First-principles data

BaCa2(CO3)2F2 (Cmcm), S on F's site, in the growth that favours it most
functional: r²SCAN with HSE06 band edges
formation energy with Fermi level at valence band top (charge +1): 0.39 eV
formation energy with Fermi level at valence band top (charge 0): 2.71 eV
formation energy with Fermi level at valence band top (charge -1): 5.79 eV

Tl₂PdAs₂Se₅ (P-1, No. 2)
functional: r²SCAN+rVV10
density: 6.43 g/cm³
cohesive energy: 3.14 eV/atom